DFT results

Task: estimate the r2SCAN+rVV10 result for Bi2La (Cmcm, orthorhombic).
Answer: N(EF) with SOC 0.43 per eV per atom

Task: estimate the r²SCAN result for Ti2VAuN (P4/mmm).
Answer: N(EF) with SOC 0.49 per eV per atom